CaB3O5(OH) in Pna2_1, No. 33 by r²SCAN shifted to the HSE06 gap → refractive index na at 589 nm 1.64, refractive index at 589 nm for light polarized along b 1.63, index of refraction for c-polarized light (589 nm) 1.61 [experiment: CaB3O5(OH) (fabianite, P21/c): refractive index = 1.65 (at 589 nm, greatest principal value), refractive index = 1.6375 (at 589 nm, middle principal value)]
Li4FeAlO6 in C2, No. 5 by r²SCAN+U shifted to the HSE06 gap → index of refraction at 589 nm for light polarized perpendicular to the ab-plane 2.40, refractive index at 589 nm for light polarized along b 2.64, refractive index na at 589 nm 2.64